Computed values

formula & symmetry & system & functional & remark & result \\
\hline
tetragonal Cu$_{2}$InAlS$_{4}$ & I$\bar{4}$2m & (100) face, outermost layer 2 S, subsurface Cu$_{2}$InAl, from the bulk band edges & r2SCAN & - & surface ionization energy 4.7 eV \\
Bi2CuO4 & I4cm & (100) surface, ending in half a plane of Cu over O, from the bulk band edges & HSE06 & - & surface ionization energy 6.1 eV \\
tetragonal Sr$_{3}$AlO$_{4}$F & I4/mcm & (100) face, outermost layer Sr, subsurface 2 O, from the bulk band edges & r2SCAN & The ionisation energy lies outside the usual range, so it may be wrong; The electron affinity lies outside the usual range, so it may be wrong & surface ionization energy 1.3 eV \\
rhombohedral ScAl(BO$_{3}$)$_{2}$ & R$\bar{3}$ & (01$\bar{1}$2) face, outermost layer BO, subsurface 2 O, from the bulk band edges & r2SCAN & - & surface ionization energy 8.4 eV \\
monoclinic LiBS$_{2}$O$_{8}$ & Pc & (021) face, outermost layer 2 O (out of 3 O), subsurface half a layer of O and O, from the bulk band edges & HSE06 & - & surface ionization energy 10.3 eV \\
AgCd2GaS4 & I-42m & (101) surface, ending in half a plane of Ag over S, from the bulk band edges & HSE06 & - & surface ionization energy 6.5 eV \\
Sr3Ti2VO9 & C2/m & (110) surface, ending in half a plane of O over SrVO, from the bulk band edges & r²SCAN+U & - & surface ionization energy 5.2 eV \\
tetragonal Sr$_{5}$Cu$_{2}$O$_{8}$ & I4/mmm & (110) face, outermost layer half a layer of Sr, subsurface 4 O, from the bulk band edges & r2SCAN & The ionisation energy lies outside the usual range, so it may be wrong & surface ionization energy 1.9 eV \\
elpasolite BiNaCs2F6 & - & (1 0 0)-oriented surface, terminated by Cs2F2 over NaBiF4, from the bulk band edges & r2SCAN & - & surface ionization energy 5.5 eV \\
Cs4TlSbCl12 & I41/amd & (112) surface, ending in Cs2Cl6 over TlSb, from the bulk band edges & HSE06 & - & surface ionization energy 7.0 eV \\
Sr3SSe2 & P-3m1 & (11-20) surface, 6.5 Å film & HISS & - & surface ionization energy 4.5 eV \\
triclinic Tl$_{3}$B$_{3}$S$_{10}$ & P$\bar{1}$ & (101) face, outermost layer Tl, subsurface 2 Tl, from the bulk band edges & r2SCAN & - & surface ionization energy 5.1 eV \\
trigonal Rb$_{2}$NaRhCl$_{6}$ & P$\bar{3}$m1 & (11$\bar{2}$0) face, slab thickness = 10.4 Å & LDA & - & surface ionization energy 5.8 eV \\
apatite-type Sr$_{5}$(AsO$_{4}$)$_{3}$F & - & (0001) face, outermost layer half a layer of Sr, subsurface 3 O, from the bulk band edges & HSE06 & - & surface ionization energy 7.0 eV \\
AgZn2GaS4 & Pmn21 & (110) surface & r2SCAN & - & surface ionization energy 6.1 eV \\
tetragonal MgHg$_{4}$S$_{5}$ & I$\bar{4}$m2 & (001) face, outermost layer half a layer of Hg, subsurface S, Hg, S, Hg, S and Mg, from the bulk band edges & HSE06 & - & surface ionization energy 6.0 eV \\
monoclinic Ag$_{2}$SiS$_{3}$ & P2$_{1}$/c & (001) face & r²SCAN+rVV10 & - & surface ionization energy 5.7 eV \\
HgBeTe2 & I-42d, #122 & (102) face & r²SCAN+rVV10 & - & surface ionization energy 5.3 eV \\
orthorhombic MgZn$_{2}$S$_{3}$ & Cmc2$_{1}$ & (110) face, outermost layer MgZnS$_{2}$, subsurface MgZnS$_{2}$, from the bulk band edges & r2SCAN & - & surface ionization energy 6.4 eV \\
tetragonal Ba$_{2}$GeSb$_{4}$S$_{10}$ & P4$_{2}$/mbc & (001) face, outermost layer 2 S, subsurface Sb$_{4}$S$_{2}$, from the bulk band edges & HSE06 & - & surface ionization energy 6.0 eV \\
hexagonal Ba$_{3}$GaN$_{3}$ & P6$_{3}$/m & (0001) face & r2SCAN & - & surface ionization energy 2.8 eV \\
monoclinic K$_{2}$HgSeTe & P2$_{1}$/m & (010) face, slab thickness = 9.1 Å & HISS+SOC & - & surface ionization energy 5.2 eV \\
double perovskite Sr$_{2}$CaTeO$_{6}$ & - & (10$\bar{1}$) face, outermost layer O, subsurface O, from the bulk band edges & HSE06 & - & surface ionization energy 7.1 eV \\
SnPtO4 & - & sheet & SCAN & - & ionization potential 7.7 eV \\
tetragonal BaPr$_{2}$MnS$_{5}$ & I4/mcm & (001) face, outermost layer half a layer of S, subsurface Pr$_{2}$S, from the bulk band edges & r2SCAN & 4f levels left out & surface ionization energy 6.1 eV \\
CuZnF4 & C2/c & (010) surface, ending in 4 F over Zn, from the bulk band edges & HSE06 & - & surface ionization energy 10.0 eV \\
CaAl2O(BO3)2 & R-3c & (0001) surface, ending in half a plane of Ca over O3B, from the bulk band edges & r2SCAN & - & surface ionization energy 5.2 eV \\
monoclinic CoC$_{4}$N$_{2}$H$_{8}$O$_{4}$ & C2/m & sheet, 2 monolayers & r²SCAN+rVV10 & - & surface ionization energy 5.0 eV \\
DyPS4 & I41/acd & (112) surface, ending in S over half a plane of S and S, from the bulk band edges & HSE06 & 4f levels left out & surface ionization energy 7.3 eV \\
orthorhombic NaSrFeF$_{6}$ & P2$_{1}$2$_{1}$2$_{1}$ & (010) face & r²SCAN+U & - & surface ionization energy 6.9 eV \\
cubic IrAsTe & P2$_{1}$3 & (001) face, slab thickness = 9.2 Å & HSE06 & - & surface ionization energy 5.2 eV \\
rhombohedral WTe$_{2}$ & R$\bar{3}$m & (0001) face & r²SCAN+rVV10 & - & surface ionization energy 4.9 eV \\